Simulation summary

With r2SCAN meta-GGA, we obtain for a boron interstitial defect (B(i)) in Ti3GaN2 (space group P63/mmc) a binding energy of one added B atom of -0.87 eV, a volume that one added B atom takes up of -0.4 Å³ and a change of the cell's net moment with one B atom added of 0.00 μB. Calculations on a boron interstitial defect (B(i)) in ScGdO2 (space group R-3m) with r2SCAN meta-GGA (remark: may include the filling of a band) yield a binding energy of one added B atom of -2.30 eV. Calculations on a boron interstitial defect (B(i)) in V7Ta6 (space group R-3m) with r2SCAN meta-GGA yield a binding energy of one added B atom of -0.03 eV, a volume that one added B atom takes up of 8.8 Å³ and a change of the cell's net moment with one B atom added of 0.00 μB.